Calculated properties

[HSE] chalcopyrite ZnSnAs₂ in I4̄2d: unit cell volume (16 atoms) = 408.2 Å³
[GGA-PBE] KYS₂ in R3̄m: volume of the conventional unit cell (hexagonal axes, 12 atoms) = 314.1 Å³
[GGA-PBEsol] Al₄PAs₃ in Amm2: unit cell volume = 355.5 Å³, number of atoms in the cell = 16
[PET-OMAD-S (machine-learned potential)] Y₃In₂BN₆ in P4mm: cell volume = 155.5 Å³, number of atoms in the cell = 12
[r²SCAN] Ga₂Al₅InN₈ in Pm: volume of the conventional unit cell = 179.5 Å³, number of atoms in the cell = 16
[r²SCAN] ZrAlGe in Cmcm: unit cell volume (Z = 4) = 218.9 Å³
[HSEsol] Tl6MgCl8 in Fm-3m: unit cell volume (Z = 4) = 1972 Å³, volume per atom = 32.87 Å³
[r²SCAN] Heusler FeCo2Ge in Fm-3m: unit-cell volume (Z = 4) = 185.4 Å³